Simulation summary

Sn4Ge4SeTe7 (Cm) was studied in PET-MAD-S 1.6 (machine-learned potential), where its unit cell volume equals 974.4 Å³ and its number of formula units Z equals 2. TlCo4La4 (Cmc2_1) was studied in r²SCAN, where its unit cell volume (Z = 4) equals 863.3 Å³ and its volume per atom equals 23.98 Å³. ZnMg2P2 (P3m1) was studied in HSE06, where its unit-cell volume (Z = 1) equals 91.85 Å³. Within r²SCAN, Cu3Ni2 (C2/m) is found to have a volume of the unit cell of 110.0 Å³ and a number of atoms in the cell of 10. Ni (Im-3m) was studied in r²SCAN, where its unit cell volume equals 21.18 Å³ and its number of atoms in the cell equals 2. AgGaS2 (R3m) was studied in PBEsol+D3, where its unit cell volume (hexagonal axes, Z = 3) equals 219.1 Å³. Li10BaLa4Al4SiO20 (I-42m) was studied in HSE06, where its conventional cell volume equals 912.0 Å³ and its number of formula units Z equals 2. antiperovskite InSc3N was studied in r2SCAN+rVV10, where its conventional cell volume equals 87.70 Å³ and its number of atoms in the cell equals 5. Fr4SeCl2 (Cmmm) was studied in r2SCAN+rVV10, where its cell volume V (Z = 2) equals 705.0 Å³. MnCrEu2As4 (Imm2) was studied in PBE, where its unit-cell volume equals 333.0 Å³, its number of atoms in the cell equals 16 and its volume per atom equals 20.81 Å³. NiEuGe2 (Cmcm) was studied in r²SCAN, where its unit cell volume equals 299.5 Å³, its number of formula units Z equals 4 and its volume per atom equals 18.72 Å³. SrRh2S6 (P-31m) was studied in r²SCAN, where its cell volume (Z = 1) equals 180.1 Å³. Within PBE, CoZn (P6/mmm) is found to have a unit cell volume (6 atoms) of 87.02 Å³. Within HSE06, CdBiO2I (Cmcm) is found to have a cell volume V (Z = 4) of 427.6 Å³ and a volume per atom of 21.38 Å³. Within r²SCAN, InSc8 (I4/mmm) is found to have a unit cell volume of 439.0 Å³ and a number of atoms in the cell of 18. Within PBEsol, SnCd3Te4 (Pm-3m) is found to have a volume of the conventional unit cell (8 atoms) of 223.0 Å³ and a volume per atom of 27.88 Å³. Within r²SCAN, Al2PN (R3m) is found to have a unit cell volume (hexagonal axes, Z = 3) of 179.7 Å³ and a volume per atom of 14.98 Å³. Within r²SCAN, Sn3Zn4MgSr2 (P-4m2) is found to have a unit cell volume of 237.2 Å³ and a number of atoms in the cell of 10. TaS2 (R-3m) was studied in r2SCAN+D3(BJ), where its unit-cell volume (hexagonal axes, 9 atoms) equals 177.5 Å³. Within r²SCAN, Sn2SiGe2 (R3m) is found to have a cell volume (hexagonal axes, 30 atoms) of 807.5 Å³. Ti2SiO6 (P-1) was studied in r²SCAN, where its unit cell volume equals 196.0 Å³ and its number of formula units Z equals 2. WNbTa4 (P4/mmm) was studied in r²SCAN, where its volume of the conventional unit cell (Z = 1) equals 106.0 Å³. Within r²SCAN, Mn6GeSi (P4/mmm) is found to have a unit-cell volume of 99.44 Å³ and a number of atoms in the cell of 8. Within r2SCAN+rVV10, rhodium monotelluride (RhTe) (P6_3/mmc) is found to have a unit-cell volume of 79.12 Å³ and a number of atoms in the cell of 4. Within PBE+D3, MgAlCH (P4/mmm) is found to have a volume of the conventional unit cell (Z = 1) of 39.28 Å³. Within PET-OMat-S (machine-learned potential), Ge (Cmcm) is found to have a unit cell volume of 620.5 Å³, a number of atoms in the cell of 24 and a volume per atom of 25.85 Å³. Within r2SCAN+rVV10, Ta2CrHg2S6 (C2/m) is found to have a volume of the unit cell (22 atoms) of 502.9 Å³. Within LDA, ReB2-type ruthenium diboride is found to have a unit-cell volume of 51.64 Å³ and a number of formula units Z of 2. BiPbIn (Pnma) was studied in PBEsol, where its unit cell volume equals 348.8 Å³ and its number of atoms in the cell equals 12. SnBeAg2Se4 (I-42m) was studied in r2SCAN+rVV10, where its cell volume V (Z = 2) equals 385.3 Å³. BaFe2Si2O8 (P-3) was studied in PBEsol, where its conventional cell volume (13 atoms) equals 200.5 Å³ and its volume per atom equals 15.42 Å³. Within r²SCAN, Rb5I4Br (Amm2) is found to have a volume of the conventional unit cell of 1052 Å³ and a number of formula units Z of 2.